{"formula": "CdMgS2", "sg": "P-4m2, tetragonal", "xc": "r2SCAN meta-GGA", "unit cell volume [Å³]": 192.0, "number of formula units Z": 2}
{"formula": "Ge2IrU", "sg": "Immm, orthorhombic", "xc": "DFT (PBEsol)", "unit cell volume [Å³]": 587.6, "number of atoms in the cell": 32}
{"formula": "FeMnPt2", "sg": "C2/m, monoclinic", "xc": "HISS", "remark": "doubtful: the cell isn't fully relaxed", "unit cell volume [Å³]": 119.9, "number of atoms in the cell": 8}
{"formula": "Ga2Y", "sg": "P6/mmm, hexagonal", "xc": "LAK", "unit cell volume (Z = 1) [Å³]": 64.58}
{"formula": "Cu3NbSeTe3", "sg": "R3m, rhombohedral", "xc": "MACE-MPA-0+D3(BJ) (machine-learned potential)", "unit cell volume (hexagonal axes) [Å³]": 584.6, "number of atoms in the cell": 24, "volume per atom [Å³]": 24.36}
{"formula": "FePtAl2", "sg": "P4/mmm", "xc": "DFT (PBEsol)", "unit cell volume [Å³]": 50.83, "number of atoms in the cell": 4, "volume per atom [Å³]": 12.71}
{"formula": "AgIn2Pt", "sg": "P4/mmm, tetragonal", "xc": "optB88-vdW", "unit cell volume [Å³]": 78.26, "number of formula units Z": 1, "volume per atom [Å³]": 19.57}
{"formula": "orthorhombic S2Si", "xc": "r2SCAN meta-GGA", "unit cell volume [Å³]": 318.6, "number of formula units Z": 4}